Computed values

PET-OMAD-S (machine-learned potential) gives GaScN2 [P3m1] a cell volume V of 51.07 Å³ and a number of formula units Z of 1.

LDA gives Pb2CdSnSe4 [#10] a cell volume V of 203.0 Å³, a number of atoms in the cell of 8 and a volume per atom of 25.38 Å³.

HSE06+D3 predicts that AgHg2GaTe4 [#31] has a cell volume V (16 atoms) of 500.6 Å³ and a volume per atom of 31.29 Å³.

r²SCAN+D3(BJ) gives C14H24Ge2 [#12] a cell volume V of 778.5 Å³, a number of formula units Z of 2 and a volume per atom of 9.731 Å³.